CrMnB2 (Amm2)
functional: DFT-r2SCAN
unit cell volume: 66.96 Å³
number of formula units Z: 2
volume per atom: 8.370 Å³

Al3In3P4As2 (Cm)
functional: DFT-PBE
unit cell volume (24 atoms): 588.4 Å³

HfSeN2S (I-4m2)
functional: DFT (LDA)
unit cell volume: 151.0 Å³
number of formula units Z: 2
volume per atom: 15.10 Å³

RbLi2InF6 (R-3)
functional: DFT-HSE06
unit cell volume (hexagonal axes): 484.8 Å³
number of atoms in the cell: 30

Cd4SeS3 (P-43m)
functional: PBEsol+D3(BJ)
unit cell volume: 197.5 Å³
number of atoms in the cell: 8

La3AuAl3Si2 (P-62m)
functional: MS1
unit cell volume (Z = 1): 200.9 Å³

Fe2Mo (P63/mmc)
functional: DFT-PBEsol
remark: doubtful
unit cell volume: 140.7 Å³
number of formula units Z: 4

BaCa4TeSe4 (C2/m)
functional: DFT-r2SCAN
unit cell volume (20 atoms): 588.7 Å³
volume per atom: 29.44 Å³

Al2TaNbO8 (Immm)
functional: MACE-MPA-0 (machine-learned potential)
unit cell volume: 255.9 Å³
number of atoms in the cell: 24

CdGa6GeAs8 (Imm2)
functional: DFT-r2SCAN
unit cell volume: 751.4 Å³
number of atoms in the cell: 32

HfRh4In2Si (P4/mmm)
functional: HSEsol
unit cell volume: 121.3 Å³
number of atoms in the cell: 8

Sc2GeS (R-3m)
functional: r²SCAN+SOC
unit cell volume (hexagonal axes, 12 atoms): 233.7 Å³

In5AlAs2Sb4 (P3m1)
functional: DFT-PBEsol
unit cell volume: 383.9 Å³
number of formula units Z: 1
volume per atom: 31.99 Å³

MgIn2SnN4 (I-42m)
functional: DFT-PBEsol
unit cell volume: 235.4 Å³
number of formula units Z: 2
volume per atom: 14.71 Å³

NaAlI4 (I-4)
functional: DFT-HSE06
unit cell volume: 601.2 Å³
number of formula units Z: 2

LiNbO3-type FeGaO3 (R3c)
functional: r²SCAN+U
unit cell volume (hexagonal axes): 297.6 Å³
number of formula units Z: 6
volume per atom: 9.920 Å³

Sr2Nb2O7 (C2/m)
functional: DFT-PBEsol
unit cell volume: 386.2 Å³
number of formula units Z: 2

scheelite-type BaMoO4 (I41/a)
functional: revTPSS
unit cell volume: 404.2 Å³
number of atoms in the cell: 24
volume per atom: 16.84 Å³

TiMnO4 (Cmmm)
functional: DFT-PBEsol
unit cell volume: 117.1 Å³
number of atoms in the cell: 12
volume per atom: 9.756 Å³

WCu3 (Fm-3m)
functional: r²SCAN-L
unit cell volume (Z = 4): 205.3 Å³

SrAg4 (I4/mmm)
functional: AM05
unit cell volume: 226.8 Å³
number of formula units Z: 2

Pd2H3 (Fdd2)
functional: DFT-r2SCAN
unit cell volume: 330.8 Å³
number of formula units Z: 8

CrFeNi2 (P4/mmm)
functional: DFT-r2SCAN
unit cell volume (Z = 1): 45.56 Å³
volume per atom: 11.39 Å³

HgZn2S3 (P3m1)
functional: PET-OMat-S+D3(BJ) (machine-learned potential)
unit cell volume (6 atoms): 128.7 Å³

K2Cd(N3)4 (C2)
functional: DFT-r2SCAN
unit cell volume (Z = 2): 565.2 Å³
volume per atom: 18.84 Å³

Cr2O3 (R-3c)
functional: PET-OMat-S (machine-learned potential)
unit cell volume (hexagonal axes, Z = 6): 309.0 Å³

CaCu6As2 (P4/mmm)
functional: DFT-r2SCAN
unit cell volume: 137.4 Å³
number of formula units Z: 1
volume per atom: 15.26 Å³

LiVWO6 (R3)
functional: r²SCAN+rVV10
unit cell volume (hexagonal axes, Z = 3): 289.7 Å³
volume per atom: 10.73 Å³

CeMg (P4/mmm)
functional: DFT-r2SCAN
unit cell volume: 60.04 Å³
number of atoms in the cell: 2

Mn2Fe4Al3In3 (I4/mmm)
functional: DFT-HSE06
unit cell volume: 395.4 Å³
number of atoms in the cell: 24
volume per atom: 16.48 Å³

La2Cu2O5 (Pbam)
functional: MACE-MPA-0 (machine-learned potential)
unit cell volume (Z = 2): 227.2 Å³

Cu2AgAu2Ga2 (C2/m)
functional: DFT-r2SCAN
unit cell volume (Z = 2): 212.8 Å³
volume per atom: 15.20 Å³